First-principles data

| Compound | Space group | Method | Result |
|---|---|---|---|
| NbWB | Cmcm | PBEsol | cell volume V (12 atoms) 152.5 Å³; volume per atom 12.71 Å³ |
| Rb3Cs3Cd6AsP5 | P31m, #157 | PET-OMat-S (machine-learned potential) | volume of the conventional unit cell (18 atoms) 592.9 Å³ |
| NaCu2Ta4O12 | Pmmn | r2SCAN | unit cell volume 435.5 Å³; number of atoms in the cell 38 |
| Y5C | R-3m, #166 | PBEsol | unit-cell volume (hexagonal axes, 18 atoms) 481.3 Å³; volume per atom 26.74 Å³ |
| Cs2PbHgBr6 | P4/mmm, #123 | PBE | cell volume 400.9 Å³; number of formula units Z 1 |
| Na2AlF5 | P4/mmm | MS0 | unit-cell volume (8 atoms) 105.7 Å³ |
| In3Ga2AlAsN5 | P3m1, #156 | PET-MAD-S 1.6 (machine-learned potential) | conventional cell volume (24 atoms) 359.3 Å³ |
| KNa2CuO2 | I4/mmm, #139 | PBEsol | unit cell volume (12 atoms) 194.4 Å³ |